* β-GaSe [P63/mmc], at 300 K: r²SCAN+rVV10 third-order anharmonic force in classically sampled thermal configurations as a percent of the harmonic force 17, % of heat-carrying phonon scattering from 4ph processes 11, percentage of lattice thermal conductivity from wave-like tunnelling 0.00